When amorphous SiO2/largely crystalline HfO2 with a layer of Bi oxide at 3.6×10¹⁴ cations/cm² is calculated with r2SCAN with HSE06's opening (remark: a learned potential made the glass; this method failed its lab check), the calculated slab band gap is 4.442 eV.